First-principles data

compound, space group, system, functional, remark, result
TiTe, P4/nmm, "sheet, 1 layer", PBEsol+DMFT, -, Sommerfeld coefficient γ 6.134 mJ/(mol K²)
a-Si₀.₅₇C₀.₀₈H₀.₃₅ (mass density 2.213 g cm⁻³), -, -, r2SCAN+rVV10, a learned potential made the glass; the alloy has partly unmixed, vibrational entropy at 300 K 1.80 k_B per atom; vibrational zero-point energy 139 meV per atom
ZnSnAsP, I212121, -, harmonic phonons in HSE06 (as a correction to r2SCAN's), -, "S_vib (298 K, HSE06) 129.6 J/(mol K); lattice heat capacity at 298 K from HSE06 harmonic phonons 91.6 J/(mol K); upper-to-lower edge frequency ratio of the lowest phonon band gap (HSE06, 1 if no gap) 1.07; ω_max(Γ) (HSE06, no LO-TO splitting) 335 1/cm; HSE06 most negative phonon frequency (0 if no imaginary modes) 0 1/cm; lowest HSE06 optical phonon frequency at Γ (negative if imaginary) 76 1/cm"
Ga₃Fe₂La, Cmcm, -, r2SCAN, -, energy above the hull (EAH) 114 meV per atom; cohesive energy 4.00 eV atom⁻¹; N(EF) 0.48 per eV per atom; Sommerfeld parameter γ from the bare DOS at EF 6.84 mJ/(mol K²); density 7.17 g/cm³
InZn₃Au₄Sr₂, P4̄m2, -, r2SCAN, -, energy above the hull (EAH) 12 meV per atom; cohesive energy 2.98 eV atom⁻¹; N(EF) 0.40 per eV per atom; Sommerfeld parameter γ from the bare DOS at EF 9.4 mJ/(mol K²); density 9.54 g/cm³; ΔEf with SOC -0.577 eV atom⁻¹
Au₃AgMg₄Sr₂, P4̄m2, -, r2SCAN, -, energy above the hull (EAH) 46 meV per atom; cohesive energy 2.88 eV atom⁻¹; N(EF) 0.47 per eV per atom; Sommerfeld parameter γ from the bare DOS at EF 11.0 mJ/(mol K²); density 6.70 g/cm³; ΔEf with SOC -0.530 eV atom⁻¹
Ti₈Sb, I4/mmm, -, r2SCAN, -, energy above the hull (EAH) 45 meV per atom; cohesive energy 4.60 eV atom⁻¹; N(EF) 1.11 per eV per atom; Sommerfeld parameter γ from the bare DOS at EF 23.58 mJ/(mol K²); density 5.29 g/cm³; ΔEf with SOC -0.152 eV atom⁻¹
Rh2Cu3, R-3m, -, PBEsol+DMFT, -, Sommerfeld coefficient γ 25.485 mJ/(mol K²)